DFT results

rhombohedral Al4Cu2Ti (#166) / PBEsol / unit cell volume (hexagonal axes): 311.2 Å³ / number of formula units Z: 3
rhombohedral GaIn3Se2S2 (#160) / rev-vdW-DF2 / unit cell volume (hexagonal axes): 645.2 Å³ / number of formula units Z: 3
monoclinic Cu4Pd3Ti2 (#12) / r2SCAN / unit cell volume (Z = 2): 243.4 Å³
rhombohedral Mo3NbTi (#160) / MACE-MPA-0 (machine-learned potential) / unit cell volume (hexagonal axes): 244.6 Å³ / number of atoms in the cell: 15
orthorhombic Na2Mg3(SO4)3(OH)2·4H2O (#36) / r2SCAN / unit cell volume: 1459 Å³ / number of formula units Z: 4
triclinic PuTh3N6 (#2) / r2SCAN / unit cell volume (Z = 2): 341.6 Å³ / volume per atom: 17.08 Å³
monoclinic Hf2Te (#12) / r2SCAN / unit cell volume: 1912 Å³ / number of formula units Z: 24
rhombohedral Pd3TeS2 (#155) / r2SCAN / unit cell volume (hexagonal axes, Z = 6): 654.0 Å³ / volume per atom: 18.17 Å³
MnP-type PdSi (Pnma) / r2SCAN / unit cell volume (8 atoms): 118.1 Å³
GaSb / PBE+D3(BJ) / unit cell volume (Z = 4): 232.6 Å³ / volume per atom: 29.07 Å³
hexagonal HfBe5 (#191) / LDA / unit cell volume: 58.38 Å³ / number of atoms in the cell: 6 / volume per atom: 9.729 Å³
rhombohedral Zn4BeS4Te (#160) / MACE-MPA-0 (machine-learned potential) / unit cell volume (hexagonal axes, Z = 3): 618.8 Å³
monoclinic Ag2CS3 (#11) / rVV10 / unit cell volume: 251.3 Å³ / number of atoms in the cell: 12 / volume per atom: 20.95 Å³
orthorhombic InMgO2 (#58) / r2SCAN / unit cell volume (16 atoms): 236.3 Å³
orthorhombic Zn3Se2Te (#22) / r2SCAN / unit cell volume (24 atoms): 585.1 Å³ / volume per atom: 24.38 Å³
monoclinic SnMn2Se4 (#10) / PBEsol (remark: doubtful: it relaxed to a cell whose proportions differ from the given one's by over 8%) / unit cell volume (7 atoms): 149.7 Å³
Ti10PbSi (C2/m) / PBEsol (remark: doubtful: it relaxed to a cell whose proportions differ from the given one's by over 8%) / unit cell volume (Z = 2): 399.3 Å³ / volume per atom: 16.64 Å³
monoclinic Ba2RbP5O15 (#7) / r2SCAN+D3 / unit cell volume (Z = 2): 684.5 Å³ / volume per atom: 14.88 Å³
orthorhombic AgSbSe (#31) / rev-vdW-DF2 / unit cell volume (6 atoms): 150.5 Å³
orthorhombic Ni4ScSi (#65) / r2SCAN / unit cell volume: 150.0 Å³ / number of atoms in the cell: 12
cubic ThK3F8 (#221) / r2SCAN / unit cell volume (Z = 1): 216.6 Å³ / volume per atom: 18.05 Å³
InGa2Al2Sb5 (I-4m2) / r2SCAN / unit cell volume: 606.5 Å³ / number of formula units Z: 2 / volume per atom: 30.32 Å³
rhombohedral GaInS2 (#160) / PET-OMat-S+D3(BJ) (machine-learned potential) / unit cell volume (hexagonal axes): 568.3 Å³ / number of atoms in the cell: 24 / volume per atom: 23.68 Å³
Y2Au12Si7 (P-3) / r2SCAN / unit cell volume (Z = 1): 379.1 Å³ / volume per atom: 18.05 Å³